Computed values

Sm5NiBi2 in I4/mcm, (310) surface by r²SCAN -> surface energy 0.9 J/m2
orthorhombic Cu3Si (tricopper silicide) in Pmmn, No. 59, (010) face, terminated by a half-occupied layer of Cu, with CuSi beneath by r²SCAN -> surface energy 1.5 J/m2
cubic NiP2 in Pa-3, (201) surface, no spin by r²SCAN -> surface energy 1.5 J/m2
monoclinic Rb2PuO2Cl4(100) surface in C2/m, No. 12, Rb-terminated, with O beneath by r²SCAN+rVV10 -> surface energy 0.2 J/m2
tetragonal Gd2Cu2As3O(001) surface in P4/nmm, No. 129 by r²SCAN -> surface energy 0.9 J/m2
tetragonal Hf3Fe2In(110) surface in P4/mmm, No. 123, d_slab = 12.9 Å by HSE (remark: doubtful: it includes the strain energy of another functional's geometry) -> surface energy 2.1 J/m2
GaAlSb2 in I-42d, (101) surface, ending in half a plane of Sb over Ga, Sb and Al by r²SCAN+rVV10 -> surface energy 0.8 J/m2
orthorhombic TiNb3C4(201) surface in Cmmm, No. 65 by r²SCAN -> surface energy 1.6 J/m2